DFT results

optB86b-vdW predicts that Ba<sub>4</sub>Bi<sub>4</sub>I<sub>3</sub> (space group No. 139) has a conventional cell volume of 868.6 Å³ and a number of atoms in the cell of 22.

r²SCAN gives Li<sub>7</sub>Mn<sub>4</sub>CoO<sub>12</sub> (space group No. 5) (remark: not the ground state) a conventional cell volume of 404.9 Å³ and a number of atoms in the cell of 48.

r2SCAN+rVV10 gives TiWO<sub>5</sub> (space group No. 2) a conventional cell volume (Z = 6) of 472.9 Å³.

TM gives fluorite-type UN<sub>2</sub> a conventional cell volume of 144.1 Å³, a number of atoms in the cell of 12 and a volume per atom of 12.01 Å³.

PBEsol gives V3ZnCu (space group I4mm) a conventional cell volume (Z = 2) of 127.7 Å³.

r²SCAN gives Li<sub>2</sub>CuP (space group No. 216) a conventional cell volume (16 atoms) of 189.4 Å³ and a volume per atom of 11.84 Å³.

PBE gives HfGeO<sub>4</sub> (space group No. 7) a conventional cell volume of 128.4 Å³, a number of atoms in the cell of 12 and a volume per atom of 10.70 Å³.

PBEsol gives Na<sub>2</sub>InScS<sub>4</sub> (space group No. 164) a conventional cell volume of 163.3 Å³ and a number of atoms in the cell of 8.

LDA predicts that ZrTiSiGe (space group Pm) has a conventional cell volume of 129.5 Å³, a number of atoms in the cell of 8 and a volume per atom of 16.18 Å³.

MACE-MPA-0 (machine-learned potential) predicts that TiCoSn (space group No. 194) has a conventional cell volume of 94.35 Å³ and a number of atoms in the cell of 6.

r2SCAN+rVV10 gives SnIr<sub>2</sub>O<sub>6</sub> (space group No. 31) a conventional cell volume of 396.4 Å³ and a number of atoms in the cell of 36.

PBEsol gives VSiC2 (space group P63mc) a conventional cell volume of 86.66 Å³ and a number of atoms in the cell of 8.

MACE-MPA-0 (machine-learned potential) gives BaAuAs (space group No. 194) a conventional cell volume of 169.0 Å³ and a number of atoms in the cell of 6.

r²SCAN gives MgGa<sub>2</sub>SnO<sub>6</sub> (space group No. 2) a conventional cell volume of 228.6 Å³, a number of atoms in the cell of 20 and a volume per atom of 11.43 Å³.

r²SCAN predicts that ScZrCu (space group No. 69) has a conventional cell volume (Z = 8) of 458.9 Å³ and a volume per atom of 19.12 Å³.

r²SCAN gives CaRu<sub>2</sub>GeN (space group No. 63) a conventional cell volume of 308.6 Å³ and a number of atoms in the cell of 20.